Calculated properties

Formula	Symmetry	Theory	Result
monoclinic Mg₂CuGaSe₄	C2	HSE06	unit-cell volume 387.1 Å³; number of formula units Z 2; volume per atom 24.19 Å³
rhombohedral Na₂TiTeO₆	R-3	HSE06	unit-cell volume (hexagonal axes, Z = 3) 327.6 Å³